| Compound | Space group | Functional | Result |
|---|---|---|---|
| Tm5Hg2Te2 | No. 64 | r2SCAN+rVV10 | conventional cell volume (36 atoms) 943.9 Å³ |
| Pb3HgS4 | No. 1 | PET-OMAD-S (machine-learned potential) | cell volume V 404.4 Å³; number of formula units Z 2 |